Calculated properties

At the DFT-r2SCAN level, the (001) surface of CrB-type HfAl shows a surface energy of 1.92 J/m².
At the HISS level, the (110) surface of YAg8 [I4/mmm] (18.6 Å film) (remark: doubtful: it includes the strain energy of another functional's geometry) shows a surface energy of 0.83 J/m².
At the r2SCAN+rVV10 level, the (2-1-16) surface of Ti₂Te₃ [R-3] (3 Te termination above Ti) shows a surface energy of 0.63 J/m².
At the MACE-MPA-0 (machine-learned potential) level, the (11-20) surface of VW₂CN₂ [P-6m2] (7.1 Å thick layer) shows a surface energy of 2.44 J/m².
At the DFT-r2SCAN level, the (10-14) surface of CaGa₂As₂O₇ [R32] (O termination above Ga, O and O) shows a surface energy of 0.77 J/m².
At the DFT-r2SCAN level, the (021) surface of ZnThO₃ [Pnma] shows a surface energy of 1.23 J/m².
According to DFT-PBEsol, the (110) surface of La2Ir2O7 [Fd-3m] has a surface energy of 1.20 J/m².
According to r2SCAN+rVV10, the (103) surface of Sc₄As₃ [Pnma] has a surface energy of 1.35 J/m².
According to DFT-r2SCAN, the (311) surface of D03 triiron aluminide has a surface energy of 2.21 J/m².
At the r2SCAN+U level, the (001) surface of brannerite-type MnV2O6 [C2/m] (ending in O over V) shows a surface energy of 0.68 J/m².
According to DFT-r2SCAN, the (111) surface of Zn3Mn2Ta4O16 [P1] has a surface energy of 1.00 J/m².
According to DFT-r2SCAN, the (105) surface of strontium tetrafluoroberyllate (SrBeF₄) [I4₁/a] has a surface energy of 0.64 J/m².
At the DFT-r2SCAN level, the (001) surface of Li16Ta15SbO48 [Cm] shows a surface energy of 1.04 J/m².
At the DFT-r2SCAN level, the (112) surface of TiCo4Be3 [P4/mmm] (no spin) shows a surface energy of 2.94 J/m².
At the DFT-r2SCAN level, the (321) surface of CsAu₄Sb₁₂ [Im-3] shows a surface energy of 0.35 J/m².
According to DFT-r2SCAN, the (10-11) surface of Ta₆V₇ [R-3m] (4.3 Å thick layer) has a surface energy of 2.96 J/m².
According to DFT-r2SCAN, the (10-1) surface of MgMo2O7 [P21] has a surface energy of 0.42 J/m².
According to DFT-r2SCAN, the (11-22) surface of ScRh6Ge4 [P-6m2] has a surface energy of 1.79 J/m².
According to DFT-r2SCAN, the (21-30) surface of SrNi₂Pt₃ [P6/mmm] has a surface energy of 1.73 J/m².
According to DFT-r2SCAN, the (11-22) surface of ε-tantalum mononitride [P-62m] has a surface energy of 2.72 J/m².
According to MS-B86bl, the (11-20) surface of MoPd₃ [R-3m] (8.2 Å thick layer) (remark: doubtful: it includes the strain energy of another functional's geometry) has a surface energy of 1.95 J/m².
At the r2SCAN+rVV10 level, the (121) surface of perovskite YVO₃ [Pnma] shows a surface energy of 1.70 J/m².
At the r2SCAN+rVV10 level, the (001) surface of ZrNiSi [P4/nmm] (12.7 Å thick layer) shows a surface energy of 2.03 J/m².
According to DFT-HSE06, the (100) surface of CdHgS2 [P-4m2] (14.5 Å film) has a surface energy of 0.31 J/m².